compound  symmetry  system  functional  result
RuSr<sub>2</sub>Se<sub>4</sub>  I4/mmm  -  MACE-MPA-0 (machine-learned potential)  heat of formation -1.03 eV atom⁻¹
LaAl3(BO3)4  R32  at 300 K  r2SCAN  frequency at 50% cumulative lattice thermal conductivity 101 cm^-1; frequency at 90% cumulative lattice thermal conductivity 260 cm^-1